First-principles data

Ni3Ge2 in P-6m2; r²SCAN; net spin moment 0.00 μ_B/atom
MnSi(BO3)2 in R-3; r²SCAN+U; unsigned quadrupole coupling constant (QCC) of O 5.18 MHz; highest NQR transition frequency for O 1.40 MHz
NiZnGe6N6 in Fm-3m; PET-OMat-S (machine-learned potential); atomic volume 31.9 Å^3/atom
KNaS in Pnma, Tb_Na defect; r²SCAN with HSE06 band edges (remark: further charges may be stable); zero-phonon line energy E_ZPL for capture of a hole by the defect with charge +1 2.66 eV; structural relaxation energy after a defect of charge +1 captures a hole 0.71 eV; ⟨ħω⟩ (h⁺ capture, initial q = +1) 26 meV; lower bound on the Huang–Rhys factor S for hole capture in charge state +1 27.3; ΔE_b (classical, nonradiative hole capture, q = +1) 1.35 eV; emission maximum assuming radiative hole capture by a center of charge +1 1.95 eV
RbLiPuCl5 in C2/c; r²SCAN+rVV10; Pu magnetic moment 4.71 μB
C3H14FGe2InN2O7 in P-1; HSE; calculated smallest direct band-gap energy E_g,dir 5.29 eV; calculated SOC-corrected band gap 5.23 eV
paraelectric SbSI; rev-vdW-DF2; C33 29.7 GPa; C44 21.3 GPa
Ba2H2O2BrCl in P3m1, 2 + 2 superlattice; GGA-PBEsol; atomic volume 22.0 Å^3/atom
defect chalcopyrite ZnGa2Te4 in I-4, interstitial Ga, in the growth that favours it most; r²SCAN+rVV10 with HSE06 band edges; formation energy (charge +2, Fermi level at VBM) 0.61 eV; formation energy (charge +1, Fermi level at VBM) 1.08 eV; formation energy (charge -1, Fermi level at VBM) 4.20 eV
Cs2NiCl5 in P4/mmm; r²SCAN; atomic volume 32.5 Å^3/atom
Cu3Ge(100) covered by LaRu2(111); r²SCAN+rVV10; work of separation 2.49 J/m²; shortest distance across the interface 2.54 angstrom; work function difference (LaRu2 minus Cu3Ge) -2.13 eV
BaHfGeO5 in C2/c; r²SCAN; Ge 4p electron count per atom (filled states) 1.0; mean energy of the filled germanium 4p states measured from the valence band edge -3.82 eV; O 2p electron count per atom (filled states) 5.1; mean energy of the filled oxygen 2p states measured from the valence band edge -1.91 eV
Rb2TlNpBr6 in P21/c; r²SCAN+U; spontaneous magnetization 0.12 T
Nb2TiMo in Fm-3m, on the lattice of Nb2WMo; optB86b-vdW; near-Fermi-level density of states (DOS, window half-width ≈ 0.2 eV) 1.471 states/eV per atom; mean Fermi velocity ⟨v_F⟩ 4.429 10⁵ m/s
Y3Sc2AlN6 in P4/mmm; PET-MAD-S 1.6 (machine-learned potential); shear modulus (VRH average) 135.4 GPa; E_VRH 317.9 GPa; C11 339.5 GPa; C12 68.32 GPa; C13 75.14 GPa; C33 347.0 GPa
Mg2NiSn2 in C2/m; r²SCAN; mean ε2 over 800–2500 nm (interband only, no Drude term) 31